GaWTaC [#186]; r2SCAN; net moment per formula unit 0.00 μB
BAsO3Se [#2]; r2SCAN+rVV10; net moment m per formula unit 0.00 μB
Ni2PtFe [#166]; WC (remark: another spin order may be lower); total spin moment 4.21 μB/formula unit
Pd6Ga2Ge [P-62m]; PBE; net moment 0.00 μB/formula unit
C40 NbSi2 [P6422]; r2SCAN; magnetic moment per formula unit 0.00 μB
Be2SO4F2 [#43]; r2SCAN; net magnetic moment 0.00 μB/formula unit
Y2Mo10Rh3 [I4/mmm]; PBEsol; total spin moment 0.00 μB/formula unit
FeSb3O7 [#20]; r2SCAN+rVV10; magnetic moment 0.00 μB/formula unit
LaPtAu [P63/mmc]; r2SCAN; magnetic moment 0.00 μB per formula unit
Li3Cu3N2 [R32]; r2SCAN; net magnetisation 0.00 μB per formula unit
full-Heusler GaMnCo2; rSCAN; magnetic moment per formula unit 4.45 μB
monoclinic Cr5Te8 [#12]; PBE; net moment per formula unit 14.36 μB
AlZrRh2 [#225]; r2SCAN; total spin moment 0.00 μB/formula unit
Ni2YSi2 [#139]; PBE; net moment 0.00 μB/formula unit
InMgSc6 [#123]; r2SCAN; total magnetic moment per formula unit 3.67 μB
Ni3Fe2Mn5 [#123]; LDA (VWN) (remark: another spin order may be lower); magnetic moment 18.44 μB/formula unit
C15b Ni5Hf; r2SCAN; magnetic moment per formula unit 1.49 μB
TaNi14Zn [P4/mmm]; r2SCAN; net magnetisation 7.10 μB per formula unit
RhCuLa2O6 [#2]; r2SCAN+U; magnetic moment 2.0 μB/formula unit
Ir2MgSi [#123]; r2SCAN; total spin moment per formula unit 0.00 μB
SrBeSiO7B2 [#146]; r2SCAN; total magnetic moment 0.00 μB per formula unit
TaAlEu2O6 [#225]; PBE+U; magnetic moment 14.0 μB per formula unit
Bi31MoAs16S31Cl [Pm]; r2SCAN+rVV10 (remark: the magnetic order is undecided); net moment 4.0 μB/formula unit
NiCaO3 [#182]; r2SCAN+U; magnetic moment 0.00 μB/formula unit
AlGePo [#166]; r2SCAN+D4; net moment per formula unit 0.00 μB
SnAu2MgS4 [#121]; r2SCAN+rVV10; total spin moment 0.00 μB per formula unit
Cs2Ag2F5 [P4/mmm]; r2SCAN (remark: the magnetic order is undecided); net magnetic moment 0.00 μB/formula unit
YNi4In [F-43m]; r2SCAN+rVV10; net moment m per formula unit 0.00 μB
1T-VSe2 [P-3m1]; rVV10; magnetic moment per formula unit 0.78 μB
Bi(NH3)2I3 [C2/m]; HSE06+D3; magnetic moment 0.00 μB per formula unit
CrAl2CoO6 [#146]; r2SCAN+U; magnetic moment 0.00 μB per formula unit
BeRe2O8 (beryllium perrhenate) [#164]; optB86b-vdW; total spin moment 0.00 μB per formula unit